Calculated properties

formula, space group, method, result
Fe₂LaSiN, Cmcm, r²SCAN, 3p-projected electron count per Si site in the occupied bands 3.2; centre of gravity of the occupied Si 3p states with respect to the Fermi energy -3.10 eV; 2p-projected electron count per N site in the occupied bands 4.1; centre of gravity of the occupied N 2p states with respect to the Fermi energy -3.88 eV
Nb2Rh2In, P4/mbm, r²SCAN, 4d-projected electron count per Nb site in the occupied bands 4.1; centre of gravity of the occupied Nb 4d states with respect to the Fermi energy -2.76 eV; 4d-projected electron count per Rh site in the occupied bands 8.2; centre of gravity of the occupied Rh 4d states with respect to the Fermi energy -3.34 eV; 5s-projected electron count per In site in the occupied bands 1.0; centre of gravity of the occupied In 5s states with respect to the Fermi energy -6.48 eV
Sn₄Mg₃ScBa₂, P4̄m2, r²SCAN, 5p-projected electron count per Sn site in the occupied bands 3.9; centre of gravity of the occupied Sn 5p states with respect to the Fermi energy -2.26 eV
Ba₂GeO₄, Pnma, r²SCAN, 2p-projected electron count per O site in the occupied bands 5.2; barycentre of the filled part of the O 2p band referenced to the valence band edge Ev -1.39 eV
Ir₂NiYB₂, Cmmm, r²SCAN, 4d-projected electron count per Y site in the occupied bands 2.1; centre of gravity of the occupied Y 4d states with respect to the Fermi energy -3.52 eV; 3d-projected electron count per Ni site in the occupied bands 8.7; centre of gravity of the occupied Ni 3d states with respect to the Fermi energy -2.77 eV; 5d-projected electron count per Ir site in the occupied bands 7.9; centre of gravity of the occupied Ir 5d states with respect to the Fermi energy -3.87 eV
LiV₃O₁₂Te₂, P1̄, r²SCAN, 2p-projected electron count per O site in the occupied bands 4.8; barycentre of the filled part of the O 2p band referenced to the valence band edge Ev -2.65 eV
La₄O₄Te₃, Amm2, r²SCAN, 5d-projected electron count per La site in the occupied bands 1.3; barycentre of the filled part of the La 5d band referenced to the valence band edge Ev -3.81 eV; 4f-projected electron count per La site in the occupied bands 0.2; barycentre of the filled part of the La 4f band referenced to the valence band edge Ev -3.03 eV; 2p-projected electron count per O site in the occupied bands 4.7; barycentre of the filled part of the O 2p band referenced to the valence band edge Ev -3.81 eV
PaRbCs₂S₄, P2/m, r2SCAN+rVV10, 5p-projected electron count per Cs site in the occupied bands 6.0; barycentre of the filled part of the Cs 5p band referenced to the valence band edge Ev -8.27 eV; 4p-projected electron count per Rb site in the occupied bands 6.0; barycentre of the filled part of the Rb 4p band referenced to the valence band edge Ev -9.69 eV; 6d-projected electron count per Pa site in the occupied bands 2.7; 5f-projected electron count per Pa site in the occupied bands 1.7
MoAgNaBr₆, P3̄1c, r2SCAN+U+rVV10, 4d-projected electron count per Ag site in the occupied bands 9.9; barycentre of the filled part of the Ag 4d band referenced to the valence band edge Ev -2.14 eV; 4d-projected electron count per Mo site in the occupied bands 4.5; barycentre of the filled part of the Mo 4d band referenced to the valence band edge Ev -3.34 eV; 4p-projected electron count per Br site in the occupied bands 5.4; barycentre of the filled part of the Br 4p band referenced to the valence band edge Ev -2.19 eV
Ti6Be23, Fm-3m, r²SCAN, 3d-projected electron count per Ti site in the occupied bands 2.8; centre of gravity of the occupied Ti 3d states with respect to the Fermi energy -1.48 eV
Ba2Sc2Sn2O, I4/mmm, r²SCAN, 5p-projected electron count per Ba site in the occupied bands 6.0; centre of gravity of the occupied Ba 5p states with respect to the Fermi energy -14.13 eV; 3d-projected electron count per Sc site in the occupied bands 1.6; centre of gravity of the occupied Sc 3d states with respect to the Fermi energy -2.57 eV; 5s-projected electron count per Sn site in the occupied bands 1.6; centre of gravity of the occupied Sn 5s states with respect to the Fermi energy -7.26 eV
In₄ZnLa₅, P4/mmm, r²SCAN, 5d-projected electron count per La site in the occupied bands 2.3; centre of gravity of the occupied La 5d states with respect to the Fermi energy -1.62 eV; 4f-projected electron count per La site in the occupied bands 0.1; centre of gravity of the occupied La 4f states with respect to the Fermi energy -0.91 eV; 3d-projected electron count per Zn site in the occupied bands 9.9; centre of gravity of the occupied Zn 3d states with respect to the Fermi energy -7.11 eV
Sr₂CmRuO₆, P2₁/c, r²SCAN, Cm 6d orbital occupancy per atom 1.3; centre of the filled Cm 6d band with respect to the valence band maximum -3.52 eV; Cm 5f orbital occupancy per atom 7.1; centre of the filled Cm 5f band with respect to the valence band maximum -1.20 eV; 4d-projected electron count per Ru site in the occupied bands 5.6; barycentre of the filled part of the Ru 4d band referenced to the valence band edge Ev -4.29 eV
CeLaI₅, P2₁/m, r2SCAN+rVV10, 5d-projected electron count per La site in the occupied bands 1.9; 4f-projected electron count per La site in the occupied bands 0.2; barycentre of the filled part of the La 4f band referenced to the valence band edge Ev -2.70 eV; 5d-projected electron count per Ce site in the occupied bands 1.7; 4f-projected electron count per Ce site in the occupied bands 1.4; barycentre of the filled part of the Ce 4f band referenced to the valence band edge Ev -0.44 eV
PaNaSe₂S, Cmcm, r2SCAN+rVV10, 6d-projected electron count per Pa site in the occupied bands 2.8; 5f-projected electron count per Pa site in the occupied bands 1.7; barycentre of the filled part of the Pa 5f band referenced to the valence band edge Ev -1.19 eV; 4p-projected electron count per Se site in the occupied bands 4.4; barycentre of the filled part of the Se 4p band referenced to the valence band edge Ev -1.65 eV; 3p-projected electron count per S site in the occupied bands 4.5
TlK₃Rb₂Br₆, C2/m, r2SCAN+rVV10, 4p-projected electron count per Rb site in the occupied bands 6.0; barycentre of the filled part of the Rb 4p band referenced to the valence band edge Ev -9.35 eV; 3p-projected electron count per K site in the occupied bands 6.0; barycentre of the filled part of the K 3p band referenced to the valence band edge Ev -12.06 eV; 6s-projected electron count per Tl site in the occupied bands 1.9; barycentre of the filled part of the Tl 6s band referenced to the valence band edge Ev -3.27 eV